* α-ruthenium tetraphosphide: DFT-r2SCAN unit cell volume (10 atoms) 155.0 Å³
* tetragonal YAg₂In₄ [P4/mmm]: DFT (LDA) unit cell volume 152.6 Å³, number of atoms in the cell 7, volume per atom 21.80 Å³
* trigonal Ta₂TiSiC₄ [P3m1]: DFT-HSE06 unit cell volume 102.3 Å³, number of atoms in the cell 8, volume per atom 12.79 Å³
* rhombohedral Tl₂CuMgScTe₄ [R3m]: DFT-r2SCAN unit cell volume (hexagonal axes, 27 atoms) 837.8 Å³, volume per atom 31.03 Å³
* tetragonal La₅SnTe₄ [I4/m]: MACE-MPA-0 (machine-learned potential) unit cell volume 689.3 Å³, number of atoms in the cell 20
* K6MgCl8 [I4/mmm]: DFT-r2SCAN unit cell volume 908.1 Å³, number of atoms in the cell 30
* orthorhombic SrYCuS₃ [Cmcm]: PET-OMAD-S (machine-learned potential) unit cell volume (24 atoms) 502.0 Å³
* cubic TiTaMo₂ [Fm3̄m]: revPBE unit cell volume 265.3 Å³, number of atoms in the cell 16
* hexagonal ordered Sn₀.₂₅Ge₀.₇₅ [P6₃mc]: DFT (LDA) unit cell volume 202.9 Å³, number of atoms in the cell 8, volume per atom 25.36 Å³
* monoclinic Ag₅AuZn₄ [C2/m]: DFT-r2SCAN unit cell volume (Z = 2) 333.4 Å³
* hexagonal Zr₃O [P6₃22]: DFT-r2SCAN unit cell volume (Z = 2) 143.7 Å³, volume per atom 17.96 Å³
* tetragonal TaZrC₂ [P4/mmm]: DFT-r2SCAN unit cell volume 47.90 Å³, number of atoms in the cell 4
* orthorhombic Ca₅In₂As₆ [Pbam]: r2SCAN+rVV10 unit cell volume (26 atoms) 650.5 Å³
* orthorhombic Li₂HfTa₂Ir₃Ga₂As [Imm2]: DFT-HSE06 unit cell volume 341.4 Å³, number of atoms in the cell 22, volume per atom 15.52 Å³
* Ba2MgF6 [P-3m1]: DFT-HSE06 unit cell volume 130.0 Å³, number of formula units Z 1, volume per atom 14.45 Å³
* tetragonal Ti₂CoGa₈ [P4/mmm]: DFT-r2SCAN unit cell volume 165.9 Å³, number of atoms in the cell 11
* cubic Ta₃VC₄ [Pm3̄m]: DFT-r2SCAN unit cell volume 86.08 Å³, number of formula units Z 1, volume per atom 10.76 Å³
* orthorhombic Cu₆OF₁₁ [Amm2]: DFT-r2SCAN unit cell volume (Z = 2) 420.5 Å³, volume per atom 11.68 Å³
* orthorhombic ScZr₂Rh [Immm]: DFT-r2SCAN unit cell volume 162.7 Å³, number of atoms in the cell 8
* rhombohedral ordered HgSi₀.₂₅Ge₀.₇₅ [R3m]: DFT-PBEsol unit cell volume (hexagonal axes) 612.8 Å³, number of atoms in the cell 24
* InAl5As6 [Cm]: SevenNet-0 (machine-learned potential) unit cell volume (Z = 2) 588.0 Å³
* orthorhombic YCoSi₂ [Immm]: DFT-r2SCAN unit cell volume 514.2 Å³, number of formula units Z 8, volume per atom 16.07 Å³
* orthorhombic CoCu₃ [Cmmm]: DFT-PBEsol unit cell volume 89.22 Å³, number of formula units Z 2
* tetragonal Tl₂MgSiS₄ [I4̄2m]: PET-OMAD-S (machine-learned potential) unit cell volume (Z = 2) 369.8 Å³
* orthorhombic Mn₂CuAl [Pmmm]: MACE-MPA-0 (machine-learned potential) unit cell volume (4 atoms) 52.13 Å³, volume per atom 13.03 Å³
* zincblende cobalt mononitride: AM05 unit cell volume (8 atoms) 73.68 Å³, volume per atom 9.209 Å³
* monoclinic Ag₂Ga₂TeS₃ [C2]: DFT-r2SCAN unit cell volume 376.8 Å³, number of atoms in the cell 16, volume per atom 23.55 Å³
* monoclinic Ti₄Si₂SnPb [P2/m]: DFT-HSE06 unit cell volume (8 atoms) 149.9 Å³
* monoclinic Cd₄Sb₃AsBr₄ [Cm]: rVV10 unit cell volume 744.3 Å³, number of formula units Z 2
* NaGaS2 [I4/mcm]: PET-OMat-S (machine-learned potential) unit cell volume 360.8 Å³, number of formula units Z 4, volume per atom 22.55 Å³
* monoclinic CsHf₂Te₃Se [P2₁/m]: r2SCAN+rVV10 unit cell volume 497.8 Å³, number of atoms in the cell 14
* monoclinic Au₂Cu₅ [C2/m]: PET-OMat-S (machine-learned potential) unit cell volume 192.0 Å³, number of formula units Z 2, volume per atom 13.71 Å³